First-principles data

| crystal | theory | remark | result |
|---|---|---|---|
| nickel(111)/lead fluoride (111) interface | r2SCAN+rVV10 | this method failed a lab check: a work of adhesion's change between two substrates | separation work 0.840 J/m^2; metal–substrate work of adhesion Wa (not exceeding 2σ_metal) 0.843 J/m^2; contact angle θ 131 ° |
| zirconium digermanide (001)/iron(110) junction | r2SCAN+rVV10 | - | ideal work of separation (W_sep) 3.10 J/m^2; shortest interatomic distance across the interface 2.27 Å; contact potential difference (CPD) -0.684 eV |
| P-6m2 TaN(10-11) on Pnma SnS(100) | r2SCAN+rVV10 | this method failed a lab check: work of separation | ideal work of separation (W_sep) 2.37 J/m^2 |
| argon(110)/CaSnF6(11-20) junction, coincidence cell 2 | r2SCAN+rVV10 | - | ideal work of separation (W_sep) 0.138 J/m^2; shortest interatomic distance across the interface 3.02 Å; interface dipole potential step ΔV -0.149 eV |
| CsCuO(110)/potassium telluride (111) junction | r2SCAN+rVV10 | - | ideal work of separation (W_sep) 0.32 J/m^2; shortest interatomic distance across the interface 2.72 Å; interface dipole potential step ΔV -1.18 eV |
| molybdenum monoboride (001)/indium antimonide (110) junction | r2SCAN+rVV10 | this method failed a lab check: work of separation | ideal work of separation (W_sep) 1.30 J/m^2 |
| indium(101)/Sr2Ru3O10(100) junction | r2SCAN+rVV10 | - | ideal work of separation (W_sep) 1.84 J/m^2; shortest interatomic distance across the interface 2.06 Å; contact potential difference (CPD) -0.163 eV |
| Ta2Ni(110)/thorium disulfide (001) junction | r2SCAN+rVV10 | this method failed a lab check: work of separation | ideal work of separation (W_sep) 2.79 J/m^2 |